With r2SCAN meta-GGA, we obtain for ThPdSn [P-62m, No. 189] a volume of the unit cell of 220.5 Å³, a number of formula units Z of 3 and a volume per atom of 24.50 Å³.
With EAM (force field), we obtain for CoPtPd2 [Pmm2] a volume of the conventional unit cell (4 atoms) of 55.34 Å³.
Calculations on Co6Ni2Si3Ge [Pm] with MACE-MPA-0 (machine-learned potential) yield a unit-cell volume of 130.9 Å³ and a number of atoms in the cell of 12.
Calculations on LiLa2RuO6 [C2/m, No. 12] with SevenNet-l3i5 (machine-learned potential) yield a cell volume V of 251.6 Å³ and a number of formula units Z of 2.
Calculations on La8Sb4AsS3 [C2/m, No. 12] with r2SCAN meta-GGA yield a volume of the conventional unit cell of 992.3 Å³ and a number of formula units Z of 2.
With DFT (PBEsol), we obtain for KLiS [P4/nmm, No. 129] a unit-cell volume of 125.2 Å³, a number of atoms in the cell of 6 and a volume per atom of 20.87 Å³.
With r2SCAN meta-GGA, we obtain for CsCd4P3 [P4/mmm, No. 123] a conventional cell volume of 211.0 Å³ and a number of formula units Z of 1.
Calculations on CaTi3Bi4 [P-3m1, No. 164] with r2SCAN meta-GGA yield a cell volume V of 515.5 Å³ and a number of atoms in the cell of 16.
Calculations on ScMn3S4 [R-3m] with r2SCAN meta-GGA yield a volume of the unit cell (hexagonal axes) of 418.3 Å³ and a number of formula units Z of 3.
With PET-OMAD-S (machine-learned potential), we obtain for Zr2N2S [P63/mmc] a unit-cell volume (Z = 2) of 142.2 Å³.
Calculations on K2NiPt2Se4 [Fmmm, No. 69] with r²SCAN+rVV10 yield a cell volume of 892.1 Å³ and a number of atoms in the cell of 36.
With MS2, we obtain for Mg2LaAg [F-43m] a cell volume (Z = 4) of 385.3 Å³.